monoclinic Hf2ZrNi4P4 (Pm, no. 6) by DFT (r2SCAN) -> occupation n_3p per P atom 3.8, occupied P 3p band center relative to the Fermi level -4.77 eV
tetragonal Mn4Fe2GeSi (P-4m2, no. 115) by DFT (PBEsol) (remark: doubtful) -> minimum optical phonon frequency ω_min at the Γ point (imaginary modes negative) 155.8 cm^-1
β-PbF2, negative charge carriers (e⁻) by r²SCAN with spin–orbit coupling -> thermopower S with 1e+18 carriers/cm³ at 300 K -605 μV/K, thermopower S with 1e+19 carriers/cm³ at 300 K -407 μV/K, thermopower S with 1e+20 carriers/cm³ at 300 K -214 μV/K, thermopower S with 1e+21 carriers/cm³ at 300 K -65 μV/K
monoclinic PbEuI4 (C2/m, no. 12) by r²SCAN+rVV10 shifted to the HSE06 gap -> 589 nm index of refraction with vibration direction approximately normal to (100) 2.11, principal refractive index at 589 nm (axis inclined 3° to c) 2.16, refractive index along the b axis at 589 nm 2.18
cubic Ru2WGa (Fm-3m, no. 225) by DFT (r2SCAN) -> ε_2 at 0.5 eV excluding the intraband (Drude) term 31, ε_2 at 0.75 eV excluding the intraband (Drude) term 31, ε_2 at 1 eV excluding the intraband (Drude) term 17, ε_2 at 1.25 eV excluding the intraband (Drude) term 11, ε_2 at 1.5 eV excluding the intraband (Drude) term 7.9, ε_2 at 2 eV excluding the intraband (Drude) term 20
tetragonal Mg2Cd2S3Se (P4/mmm, no. 123) by DFT (r2SCAN) -> elastic stiffness coefficient c44 43.44 GPa, ν (Hill average) 0.264, polycrystalline longitudinal elastic wave velocity v_l 5.412 km s⁻¹, aggregate shear-wave velocity V_S 3.064 km s⁻¹, elastic-constant Debye temperature T_D 374.9 K
orthorhombic Ti2CrPt (Ama2, no. 40) by MACE-MPA-0 (machine-learned potential) (remark: not the ground state) -> ΔH_f -0.52 eV per atom
wurtzite LiCl by DFT (r2SCAN) -> frequency of the most intense IR-active phonon 330 cm^-1, intensity of the strongest IR band 344 km/mol, total IR intensity 523 km/mol, wavenumber of the highest-lying longitudinal polar phonon 445 cm^-1; vs measured: LiCl (Fm-3m): zone-centre LO phonon 398 cm⁻¹ (derived from TO frequency and measured dielectric constants, Lyddane-Sachs-Teller relation)
orthorhombic Hf2ZrCu4Si4 (Immm, no. 71) by DFT (r2SCAN) -> average volume per atom 14.6 Å^3/atom
tetragonal Cu3Sn (I4/mmm, no. 139) by DFT (r2SCAN) -> current spin polarization (I_maj − I_min)/(I_maj + I_min) 0.00 %, minimum plasma frequency over all directions 7.46 eV, maximum directional plasma frequency ω_p,max 7.70 eV, resistivity × mean free path (ρλ) 9.9 10⁻¹⁶ Ω m², ρλ along the best axis 9.7 10⁻¹⁶ Ω m², resistivity–mean free path product along the least favorable axis 10.2 10⁻¹⁶ Ω m²
tetragonal HfNi9Si2 (P4/mmm, no. 123) by DFT (LDA) -> density of states within about 0.4 eV of the Fermi energy 0.567 states/eV per atom
Y3Pd5 (Cmcm), neutral Y vacancy, site 4c at 0 0.12 0.25, Y-rich by DFT (r2SCAN) -> defect formation enthalpy ΔH_f 3.02 eV
tetragonal PtS (P4_2/mmc, no. 131), H_i defect by r²SCAN with HSE06 band edges -> (+1/0) defect level above the top of the valence band 1.63 eV, (+1/0) defect level below the bottom of the conduction band 0.02 eV
o'-P2O5 (Pnma, no. 62), T = 300 K by r²SCAN+rVV10 -> third-order anharmonic force in classically sampled thermal configurations as a percent of the harmonic force 13, four-phonon scattering as a percentage of all scattering of heat-carrying phonons 13, percentage of κ_lat carried by phonon coherences 4
amorphous Ta51Si19Al15Ti15 oxide by r²SCAN+rVV10 (remark: a learned potential made the glass) -> electronic contribution to the dielectric constant 3.73, zero-frequency dielectric constant 13.8
orthorhombic AuInSnS3 (Cmcm, no. 63) by r²SCAN shifted to the HSE06 gap -> computed absorption onset energy minus bandgap 0.12 eV, direct absorption onset at α = 10 μm⁻¹ 2.23 eV, coefficient of direct absorption for 589 nm light 4.5 per μm, photovoltaic efficiency limit of a 0.5 μm film from direct optical transitions 25.1 %